| Formula | Symmetry | Functional | Energy of formation [eV/atom] |
|---|---|---|---|
| NF3 | I-43d | r2SCAN+rVV10 | -0.56 |
| Ca5CAs2 | P21/c | r2SCAN+rVV10 | -0.88 |
| calcite-type FeBO3 | R-3c | r2SCANh | -2.21 |
| SnIn2Pt6Sb | P-6m2 | DFT (r2SCAN) | -0.36 |